Calculated properties

Compound  Space group  System  Theory  Remark  Result
Ba6BiP3  P21/m  holes  HSE06+SOC  -  S at carrier concentration 1e+18 cm⁻³ and T = 300 K 493 uV/K; S at carrier concentration 1e+19 cm⁻³ and T = 300 K 298 uV/K; S at carrier concentration 1e+20 cm⁻³ and T = 300 K 123 uV/K; S at carrier concentration 1e+21 cm⁻³ and T = 300 K 6 uV/K
O5 Ta2  Pbam  electrons  HSE06+SOC  -  S at carrier concentration 1e+18 cm⁻³ and T = 300 K -506 uV/K; S at carrier concentration 1e+19 cm⁻³ and T = 300 K -311 uV/K; S at carrier concentration 1e+20 cm⁻³ and T = 300 K -135 uV/K; S at carrier concentration 1e+21 cm⁻³ and T = 300 K -51 uV/K
P4 Si2 Sr3  C2/c  holes  HSE06+SOC  -  S at carrier concentration 1e+18 cm⁻³ and T = 300 K 596 uV/K; S at carrier concentration 1e+19 cm⁻³ and T = 300 K 398 uV/K; S at carrier concentration 1e+20 cm⁻³ and T = 300 K 205 uV/K; S at carrier concentration 1e+21 cm⁻³ and T = 300 K 45 uV/K
ErH3  P-3c1  electrons  r²SCAN+SOC  The undoped crystal's own electrons and holes change the coefficient by 10 μV/K or more up to 10¹⁹ per cm³ at 300 K, up to 10²⁰ at 600 K and up to 10²⁰ at 900 K, and the second set's often at heavier doping and lower temperature too. Those values, of which some even have their sign reversed, hang on the gap, and on giving electrons and holes the same relaxation time. r2SCAN can close a real gap. In the DFT code and without spin-orbit coupling, HSE06 gives these bands a gap of 0.15 eV  S at carrier concentration 1e+18 cm⁻³ and T = 300 K 4 uV/K; S at carrier concentration 1e+19 cm⁻³ and T = 300 K -18 uV/K; S at carrier concentration 1e+20 cm⁻³ and T = 300 K -56 uV/K
Br1 Cs2 N3  P4/mbm  electrons  r²SCAN+SOC  -  S at carrier concentration 1e+18 cm⁻³ and T = 300 K -454 uV/K; S at carrier concentration 1e+19 cm⁻³ and T = 300 K -260 uV/K; S at carrier concentration 1e+20 cm⁻³ and T = 300 K -97 uV/K; S at carrier concentration 1e+21 cm⁻³ and T = 300 K -41 uV/K
In1 S1 Sb1  C2/m  holes  HSE06+SOC  -  S at carrier concentration 1e+18 cm⁻³ and T = 300 K 470 uV/K; S at carrier concentration 1e+19 cm⁻³ and T = 300 K 276 uV/K; S at carrier concentration 1e+20 cm⁻³ and T = 300 K 110 uV/K; S at carrier concentration 1e+21 cm⁻³ and T = 300 K 32 uV/K
C1 K2 N2  C2/m  electrons  r²SCAN+SOC  -  S at carrier concentration 1e+18 cm⁻³ and T = 300 K -449 uV/K; S at carrier concentration 1e+19 cm⁻³ and T = 300 K -255 uV/K; S at carrier concentration 1e+20 cm⁻³ and T = 300 K -93 uV/K; S at carrier concentration 1e+21 cm⁻³ and T = 300 K -22 uV/K
MgInAlS4  I-4  holes  HSE06+SOC  -  S at carrier concentration 1e+18 cm⁻³ and T = 300 K 734 uV/K; S at carrier concentration 1e+19 cm⁻³ and T = 300 K 536 uV/K; S at carrier concentration 1e+20 cm⁻³ and T = 300 K 340 uV/K; S at carrier concentration 1e+21 cm⁻³ and T = 300 K 159 uV/K